Calculated properties

Task: estimate the PET-OMat-S (machine-learned potential) result for chalcopyrite AgAlSe₂.
Answer: unit cell volume 404.4 Å³ and number of formula units Z 4

Task: estimate the MEAM (force field) result for Fe₁₃Co₃ in P4/mmm.
Answer: unit cell volume 186.4 Å³ and number of formula units Z 1

Q: What does r2SCAN give for Sr3Hf2ZrO9 in P4/mmm?
A: The unit cell volume (Z = 1) is 209.9 Å³ and the volume per atom is 13.99 Å³.

Q: What does PBEsol give for Cs₂Ca₂PAs in P4mm?
A: The unit cell volume is 207.2 Å³, the number of formula units Z is 1 and the volume per atom is 34.53 Å³.

Q: What does MACE-MPA-0 (machine-learned potential) give for TaWN₂ in P3m1?
A: The unit cell volume (Z = 1) is 48.78 Å³.

Q: What does r2SCAN give for Al₄P₂AsSb in Pmm2?
A: The unit cell volume is 185.0 Å³, the number of atoms in the cell is 8 and the volume per atom is 23.12 Å³.

Task: estimate the PET-MAD-S 1.6 (machine-learned potential) result for CaVB₄ in P6/mmm.
Answer: unit cell volume 57.99 Å³ and number of formula units Z 1

Task: estimate the SOGGA11 result for Ba2Mn2CoNiP4 in C222.
Answer: unit cell volume 377.7 Å³ and number of atoms in the cell 20

Q: What does PBEsol give for TiAgAl₂ in I-4m2?
A: The unit cell volume is 127.7 Å³ and the number of atoms in the cell is 8.

Task: estimate the r2SCAN result for Y6Pt2S in P21/c.
Answer: unit cell volume 475.4 Å³, number of atoms in the cell 18 and volume per atom 26.41 Å³

Task: estimate the r2SCAN result for NaSn in I41/acd.
Answer: unit cell volume 1900 Å³ and number of formula units Z 32

Task: estimate the r²SCAN+rVV10 result for Ga₅As₃Te₃ in Pmm2.
Answer: unit cell volume (11 atoms) 287.4 Å³ and volume per atom 26.13 Å³